DFT results

| formula | space group | functional | result |
|---|---|---|---|
| Pd5Ga2Sn | I4/mcm | r²SCAN | N_4d(EF) of Pd in states/(eV·Pd atom) 0.23; N_4s(EF) of Ga in states/(eV·Ga atom) 0.056; N_4p(EF) of Ga in states/(eV·Ga atom) 0.35; N_5s(EF) of Sn in states/(eV·Sn atom) 0.074; N_5p(EF) of Sn in states/(eV·Sn atom) 0.41 |
| La4CoPd | C2/c | r²SCAN | N_5d(EF) of La in states/(eV·La atom) 0.87; N_4f(EF) of La in states/(eV·La atom) 0.088; N_3d(EF) of Co in states/(eV·Co atom) 0.52; N_4d(EF) of Pd in states/(eV·Pd atom) 0.14 |
| MgZrSb | I4/mmm | r²SCAN | N_4d(EF) of Zr in states/(eV·Zr atom) 1.04; N_5s(EF) of Sb in states/(eV·Sb atom) 0.009; N_5p(EF) of Sb in states/(eV·Sb atom) 0.18 |
| Fe₃Pt₂ | I4/mmm, #139 | r²SCAN | N_3d(EF) of Fe in states/(eV·Fe atom) 0.63; N_5d(EF) of Pt in states/(eV·Pt atom) 0.18 |
| Sr₂Ni₃CuGe₄ | P-4m2, #115 | r²SCAN | N_4d(EF) of Sr in states/(eV·Sr atom) 0.42; N_3d(EF) of Ni in states/(eV·Ni atom) 0.57; N_3d(EF) of Cu in states/(eV·Cu atom) 0.16; N_4s(EF) of Ge in states/(eV·Ge atom) 0.037; N_4p(EF) of Ge in states/(eV·Ge atom) 0.46 |
| Sr₃Rh₂Pd₂As₄ | P-3m1, #164 | r²SCAN | N_4d(EF) of Sr in states/(eV·Sr atom) 0.17; N_4d(EF) of Rh in states/(eV·Rh atom) 0.89; N_4d(EF) of Pd in states/(eV·Pd atom) 0.25; N_4s(EF) of As in states/(eV·As atom) 0.030; N_4p(EF) of As in states/(eV·As atom) 0.41 |
| Y4Au10Cd3 | Cmce | r²SCAN | N_4d(EF) of Y in states/(eV·Y atom) 0.86; N_5d(EF) of Au in states/(eV·Au atom) 0.053; N_4d(EF) of Cd in states/(eV·Cd atom) 0.007 |
| Rh5Pt6Zn | Immm | r²SCAN | N_4d(EF) of Rh in states/(eV·Rh atom) 1.64; N_5d(EF) of Pt in states/(eV·Pt atom) 0.96; N_3d(EF) of Zn in states/(eV·Zn atom) 0.017 |
| NiPd5Ga2 | Pbam | r²SCAN | N_3d(EF) of Ni in states/(eV·Ni atom) 1.27; N_4d(EF) of Pd in states/(eV·Pd atom) 0.27; N_4s(EF) of Ga in states/(eV·Ga atom) 0.14; N_4p(EF) of Ga in states/(eV·Ga atom) 0.21 |
| CaLa₃Co₈P₈ | P4/mmm, #123 | r²SCAN | N_3d(EF) of Ca in states/(eV·Ca atom) 0.28; N_5d(EF) of La in states/(eV·La atom) 0.63; N_4f(EF) of La in states/(eV·La atom) 0.11; N_3d(EF) of Co in states/(eV·Co atom) 0.63; N_3p(EF) of P in states/(eV·P atom) 0.26 |
| BaZn₂Bi₂ | Pnma, #62 | r²SCAN+rVV10 | N_5d(EF) of Ba in states/(eV·Ba atom) 0.018; N_3d(EF) of Zn in states/(eV·Zn atom) 0.001; N_6s(EF) of Bi in states/(eV·Bi atom) 0.002; N_6p(EF) of Bi in states/(eV·Bi atom) 0.029 |
| ZrTa₂Ga | Cmcm, #63 | r²SCAN | N_4d(EF) of Zr in states/(eV·Zr atom) 1.15; N_5d(EF) of Ta in states/(eV·Ta atom) 0.79; N_4s(EF) of Ga in states/(eV·Ga atom) 0.019; N_4p(EF) of Ga in states/(eV·Ga atom) 0.30 |
| W₃Cr₁₃ | Amm2, #38 | r²SCAN | N_5d(EF) of W in states/(eV·W atom) 0.12; N_3d(EF) of Cr in states/(eV·Cr atom) 0.11 |
| NiSe | R3m | r²SCAN | N_3d(EF) of Ni in states/(eV·Ni atom) 0.40; N_4p(EF) of Se in states/(eV·Se atom) 0.28 |
| Ca2Pd6As2P3 | I4/mmm | r²SCAN | N_3d(EF) of Ca in states/(eV·Ca atom) 0.22; N_4d(EF) of Pd in states/(eV·Pd atom) 0.36; N_4s(EF) of As in states/(eV·As atom) 0.053; N_4p(EF) of As in states/(eV·As atom) 0.34; N_3p(EF) of P in states/(eV·P atom) 0.42 |
| YRu₆P₄ | P-6m2, #187 | r²SCAN | N_4d(EF) of Y in states/(eV·Y atom) 0.23; N_4d(EF) of Ru in states/(eV·Ru atom) 0.52; N_3p(EF) of P in states/(eV·P atom) 0.13 |
| CrNi₄ | I4/m, #87 | r²SCAN | N_3d(EF) of Cr in states/(eV·Cr atom) 1.14; N_3d(EF) of Ni in states/(eV·Ni atom) 1.32 |
| Zr₃NiAl₂C | Fd-3m, #227 | r²SCAN | N_4d(EF) of Zr in states/(eV·Zr atom) 0.64; N_3d(EF) of Ni in states/(eV·Ni atom) 0.32; N_3p(EF) of Al in states/(eV·Al atom) 0.29; N_2p(EF) of C in states/(eV·C atom) 0.068 |
| Mg₄Pd₂PtAg | R-3m, #166 | r²SCAN | N_4d(EF) of Pd in states/(eV·Pd atom) 0.16; N_5d(EF) of Pt in states/(eV·Pt atom) 0.21; N_4d(EF) of Ag in states/(eV·Ag atom) 0.039 |
| Sc₄RhPt₂Ag | R-3m, #166 | r²SCAN | N_3d(EF) of Sc in states/(eV·Sc atom) 0.45; N_4d(EF) of Rh in states/(eV·Rh atom) 0.33; N_5d(EF) of Pt in states/(eV·Pt atom) 0.23; N_4d(EF) of Ag in states/(eV·Ag atom) 0.046 |
| Ca₂NiIrSn₄ | Amm2, #38 | r²SCAN | N_3d(EF) of Ca in states/(eV·Ca atom) 0.24; N_3d(EF) of Ni in states/(eV·Ni atom) 0.42; N_5d(EF) of Ir in states/(eV·Ir atom) 0.44; N_5s(EF) of Sn in states/(eV·Sn atom) 0.076; N_5p(EF) of Sn in states/(eV·Sn atom) 0.28 |
| AcRh3Sn2 | P6/mmm | r²SCAN | N_6d(EF) of Ac in states/(eV·Ac atom) 0.42; N_5f(EF) of Ac in states/(eV·Ac atom) 0.042; N_4d(EF) of Rh in states/(eV·Rh atom) 0.25; N_5s(EF) of Sn in states/(eV·Sn atom) 0.042; N_5p(EF) of Sn in states/(eV·Sn atom) 0.26 |
| CoPtS₄ | P2/m, #10 | r²SCAN+rVV10 | N_3d(EF) of Co in states/(eV·Co atom) 0.42; N_5d(EF) of Pt in states/(eV·Pt atom) 0.10; N_3p(EF) of S in states/(eV·S atom) 0.22 |
| LaMgAl | P6₃/mmc, #194 | r²SCAN | N_5d(EF) of La in states/(eV·La atom) 0.42; N_4f(EF) of La in states/(eV·La atom) 0.043; N_3p(EF) of Al in states/(eV·Al atom) 0.26 |
| Y₆CuTe₂ | P-62m, #189 | r²SCAN+rVV10 | N_4d(EF) of Y in states/(eV·Y atom) 0.97; N_3d(EF) of Cu in states/(eV·Cu atom) 0.13; N_5s(EF) of Te in states/(eV·Te atom) 0.010; N_5p(EF) of Te in states/(eV·Te atom) 0.071 |
| Nb₂PTe₂ | R-3m, #166 | r²SCAN+rVV10 | N_4d(EF) of Nb in states/(eV·Nb atom) 0.71; N_3p(EF) of P in states/(eV·P atom) 0.073; N_5s(EF) of Te in states/(eV·Te atom) 0.003; N_5p(EF) of Te in states/(eV·Te atom) 0.24 |
| CaMg₄Pd₂ | P4₂/mnm, #136 | r²SCAN | N_3d(EF) of Ca in states/(eV·Ca atom) 0.47; N_4d(EF) of Pd in states/(eV·Pd atom) 0.11 |
| Sc6Ru5Zn | Immm | r²SCAN | N_3d(EF) of Sc in states/(eV·Sc atom) 0.43; N_4d(EF) of Ru in states/(eV·Ru atom) 0.32; N_3d(EF) of Zn in states/(eV·Zn atom) 0.011 |
| Ag₅Cu₃F₁₂ | P-62m, #189 | r²SCAN+U | N_4d(EF) of Ag in states/(eV·Ag atom) 0.82; N_3d(EF) of Cu in states/(eV·Cu atom) 0.014; N_2p(EF) of F in states/(eV·F atom) 0.12 |
| MgVRu₂ | P4/mmm, #123 | r²SCAN | N_3d(EF) of V in states/(eV·V atom) 0.47; N_4d(EF) of Ru in states/(eV·Ru atom) 0.73 |
| Li₅IrO₆ | C2/m, #12 | r²SCAN | N_5d(EF) of Ir in states/(eV·Ir atom) 1.28; N_2p(EF) of O in states/(eV·O atom) 0.41 |
| La2Cu2Ga | Cmmm | r²SCAN | N_5d(EF) of La in states/(eV·La atom) 0.88; N_4f(EF) of La in states/(eV·La atom) 0.12; N_3d(EF) of Cu in states/(eV·Cu atom) 0.076; N_4s(EF) of Ga in states/(eV·Ga atom) 0.037; N_4p(EF) of Ga in states/(eV·Ga atom) 0.61 |